Calculated properties

According to r2SCAN, manganese scandium oxide (Mn2ScO6) (space group P-31m) has an avg. spin mag. moment per Mn (own + induced) of 2.49 μ_B.
At the r2SCAN level, manganese molybdenum sulfide (MnMo2S4) (space group C2/m) shows an avg. spin mag. moment per Mn (own + induced) of 4.61 μ_B and an avg. spin mag. moment per Mo (own + induced) of 0.44 μ_B.